CsBeAsO4 in Pna21, (110) surface, ending in half a plane of O over 2 Cs by r2SCAN → filled surface states above valence top 0.78 eV, empty surface states below conduction bottom 0.12 eV, tensile surface stress averaged over directions 0.3 N/m
cotunnite-type lead bromide(101) slab, terminated by Br over Pb by r2SCAN+rVV10 → filled surface states above valence top 0.20 eV, empty surface states below conduction bottom 0.24 eV, tensile surface stress averaged over directions 0.4 N/m
YCu7O12(100) slab in Im-3, terminated by a half layer of Cu over 2 O by r2SCAN → filled surface states above valence top 0.20 eV, empty surface states below conduction bottom 0.13 eV, tensile surface stress averaged over directions 0.1 N/m
BaCa2Se3 in P-3m1, (10-10) surface, ending in Se (out of CaSe) over Ca (out of CaSe) and BaSe by r2SCAN+rVV10 → filled surface states above valence top 0.89 eV, tensile surface stress averaged over directions 0.2 N/m
C7H9BrCuN(100) slab in C2/c, terminated by 2 H over 2 H and 2 C by r2SCAN+rVV10 → filled surface states above valence top 0.12 eV, tensile surface stress averaged over directions 0.1 N/m
NaAlH4 in I41/a, (101) surface, ending in H over H, Al and H by r2SCAN → filled surface states above valence top 0.19 eV, tensile surface stress averaged over directions 0.4 N/m
BaZn2V2O8(0001) slab in P-3, terminated by O over Zn by r2SCAN → filled surface states above valence top 0.32 eV, tensile surface stress averaged over directions -0.8 N/m
K2OsCOBr5(100) slab in Pnma, terminated by O over Br, C and OsBr2 by r2SCAN+rVV10 → filled surface states above valence top 0.11 eV, tensile surface stress averaged over directions 0.2 N/m